Calculated properties

According to DFT-r2SCAN, YPtAl2 (space group Pnma, orthorhombic) has a unit cell volume of 607.4 Å³ and a number of formula units Z of 8.